- Mo<sub>5</sub>Sn (No. 129): DFT (r2SCAN) unit cell volume (12 atoms) 207.4 Å³
- Bi<sub>3</sub>CuLi<sub>2</sub>Rh<sub>3</sub> (No. 193): r2SCAN+rVV10 unit cell volume 311.2 Å³, number of atoms in the cell 18, volume per atom 17.29 Å³